{"formula": "CsMnZrAsS2", "sg": "No. 63", "xc": "r2SCAN+rVV10", "largest atomic moment [μB]": 3.68, "magnetisation [T]": 0.00, "lead of parallel spins over the best other order [meV per magnetic atom]": -166.6}
{"formula": "WNiBe", "sg": "No. 63", "xc": "r²SCAN", "density [g/cm³]": 12.51, "energy above competing phases [meV/atom]": 103, "cohesive energy [eV/atom]": 5.68, "states at Fermi level [per eV per atom]": 0.89}
{"formula": "CaMg2C3N6", "sg": "No. 12", "xc": "GGA-PBEsol", "remark": "doubtful", "mean electron effective mass [m_e]": 0.89}
{"formula": "Cs4Pb5", "sg": "No. 79", "case": "start: r²SCAN", "xc": "G₀W₀@r2SCAN", "least direct gap by G0W0 from r2SCAN [eV]": 1.44, "excess of the least direct gap over the band gap by G0W0 from r2SCAN [eV]": 0.03}